Computed values

Formula & Symmetry & Theory & E above hull [meV atom⁻¹] & Cohesive energy per atom [eV atom⁻¹] & Density of states at the Fermi level [per eV per atom] & Unrenormalised electronic heat capacity coefficient [mJ/(mol K²)] & ρ [g/cc] & Spin-orbit-corrected formation energy per atom [eV atom⁻¹] \\
\hline
La$_{2}$Au$_{3}$InGe$_{4}$ & No. 115 & r2SCAN meta-GGA & 71 & 4.19 & 0.30 & 7.0 & 9.70 & -0.600 \\